DFT results

Task: estimate the LDA result for Pd (Fm-3m) (+2.25% biaxial strain in the (001) plane, other dimensions held).
Answer: electronic density of states near the Fermi level (within about 0.2 eV) 2.240 states/eV per atom, mean carrier speed at the Fermi energy 2.823 10⁵ m/s, Drude ħω_p (rms average over x, y and z) 7.167 eV, free-carrier plasma energy in the ab plane 7.157 eV, unscreened plasma frequency along c 7.185 eV and orientation-averaged ρλ product 4.145 10⁻¹⁶ Ω m²
As measured, unstrained Pd (Fm-3m) has a plasma energy of 6.5 eV (crystalline, Drude range up to 0.16 eV, damping 0.16 eV, optical) and a plasma energy of 6.5 eV (crystalline, Drude fit).

Q: What does r²SCAN+rVV10 give for NaBeF₃ (No. 82)?
A: The volume per atom is 16 Å^3/atom.

Task: estimate the PBE result for ZrZn₂ (No. 191).
Answer: crystal density 7.08 g/cm^3, decomposition energy ΔEd (compound minus competing phases) -14 meV per atom, cohesive energy per atom 3.11 eV atom⁻¹ and DOS at EF 0.85 per eV per atom
When ZrZn2 (cubic, Fd-3m) is measured, the density is 7.16 g/cm³.

Task: estimate the r2SCAN result for SrRh₄P₃ (No. 123).
Answer: ΔHf -1.0 eV atom⁻¹